DFT results

## Sc2Hf3Zr [C2/c]
r²SCAN results
total DOS at the Fermi energy calculated with SOC: 1.20 per eV per atom
cohesive energy with SOC: 5.23 eV atom⁻¹

## Ta5S8 [P312]
r²SCAN+rVV10 results
total DOS at the Fermi energy calculated with SOC: 0.25 per eV per atom
cohesive energy with SOC: 6.15 eV atom⁻¹